Calculated properties

| Crystal | Space group | Functional | Result |
|---|---|---|---|
| tetragonal Hf₂Ni₂GaSb (hafnium nickel gallium antimonide) | No. 122 | r2SCAN | volume of the conventional unit cell (Z = 4) 423.8 Å³ |
| NaSr4Fe10P10 | I4/m | PBE | cell volume 819.5 Å³; number of atoms in the cell 50 |
| tetragonal Gd₄MnFe₃Si₄ (gadolinium manganese iron silicide) | No. 121 | MACE-MPA-0 (machine-learned potential) | unit cell volume (Z = 2) 435.2 Å³ |
| SnCdTe2 | P63mc | optPBE-vdW | unit cell volume (Z = 2) 312.5 Å³ |
| orthorhombic Sn₉Ge₃O₁₆ | No. 21 | MACE-MPA-0 (machine-learned potential) | cell volume 881.8 Å³; number of formula units Z 2 |
| rhombohedral RbSr₃Pt₈ intermetallic | No. 160 | r2SCAN | unit cell volume (hexagonal axes) 721.8 Å³; number of atoms in the cell 36 |
| monoclinic Cd₃SSeTe | No. 8 | Stillinger-Weber (force field) | unit cell volume 687.0 Å³; number of formula units Z 4; volume per atom 28.63 Å³ |
| Sr2Pt2Sn | C2/c | r2SCAN | unit cell volume 501.4 Å³; number of formula units Z 4 |